{"formula": "TiN(001)/InP(001) heterojunction with Te replacing P at the interface", "case": "0.72×10¹⁴/cm²", "xc": "r²SCAN", "remark": "the reference site may not be converged; an idealized interface; this method failed its lab check on Si and Ge", "segregation energy (from the interior of InP) [eV]": -1.07}